First-principles data

Q: What does r²SCAN give for Au₇La₃Ge₄ (space group C2/m, No. 12)?
A: The ΔHf is -0.7 eV per atom.

Task: estimate the HSE06+D3 result for LiO₂Cl (space group Cmcm, No. 63) (at 1 gigapascals).
Answer: lattice parameter along the a axis 5.131 Å, cell length b 6.910 Å, lattice parameter c 5.985 Å, mass density 2.328 g/cm³, average nearest-neighbour interatomic distance 1.653 Å and minimum first-shell distance around O 1.542 Å

Task: estimate the r2SCAN+rVV10 result for a film of orthorhombic PdGe(101) on hexagonal LaSeF(0001) (remark: this method failed a lab check: work of separation).
Answer: work of separation 0.874 J m⁻²

Task: estimate the r²SCAN result for PdIr₂Mg₃Y₂La (space group Amm2, No. 38).
Answer: La 5d PDOS at EF (states/eV/La atom) 0.86, La 4f PDOS at EF (states/eV/La atom) 0.10, Y 4d PDOS at EF (states/eV/Y atom) 0.82, Ir 5d PDOS at EF (states/eV/Ir atom) 0.32 and Pd 4d PDOS at EF (states/eV/Pd atom) 0.10

Task: estimate the r2SCAN+rVV10 shifted to the HSE06 gap result for FrCeTe2 (space group R-3m).
Answer: ordinary refractive index at 589 nm 2.46 and c-axis refractive index at 589 nm 2.35

Q: What does SCAN give for SnAuAg (space group F4̄3m, No. 216)?
A: The theoretical E_gap is 0.0 eV.

Task: estimate the r²SCAN result for SnIn₂MgO₆ (space group R3, No. 146).
Answer: Kurtz–Perry effective second-harmonic generation coefficient dKP 1.25 pm/V, largest second-harmonic generation d coefficient for all-parallel polarisations 1.88 pm/V and Miller's delta 0.046 pm/V

Q: What does PET-OMat-S (machine-learned potential) give for the (1 0 0) surface of FeSrB (space group P4/nmm, No. 129) (9.2 Å thin film)?
A: The γ_surf is 1.1 J m⁻².

Q: What does r²SCAN give for BiAu₂Na₄P (space group Amm2, No. 38)?
A: The distance to the convex hull is 18 meV atom⁻¹, the E_coh per atom is 2.60 eV per atom, the mass density is 6.24 g/cm³ and the formation enthalpy with spin-orbit coupling is -0.485 eV per atom.

Q: What does r²SCAN give for Ta₆Mg₃O₁₁ (space group P3̄m1, No. 164)?
A: The averaged Mg self-IFC is 179 N/m, the averaged Ta self-IFC is 454 N/m and the averaged O self-IFC is 210 N/m.

Task: estimate the DD-RSH-CAM result for the point defect Sn_Bi in BiLuO₃ (space group Pnma, No. 62).
Answer: (+1/-1) charge transition level above the VBM 2.58 eV and (+1/-1) charge transition level below the CBM 1.91 eV

Task: estimate the G0W0 from PBEsol result for Fe20Al3B6 (space group Fm-3m).
Answer: G0W0/PBEsol hot-electron lifetime at 2 eV 3.1 fs, PBEsol+G₀W₀ inelastic mean free path (IMFP) of 2 eV electrons 0.6 nm, PBEsol+G₀W₀ inelastic mean free path (IMFP) of 5 eV electrons 0.4 nm, PBEsol+G0W0 quasiparticle lifetime of holes 2 eV below the Fermi level 2.9 fs, inelastic mean free path λh for holes at 2 eV from one-shot GW with a PBEsol starting point 0.2 nm and λ_maj/λ_min for 2 eV electrons (G0W0/PBEsol) 7.2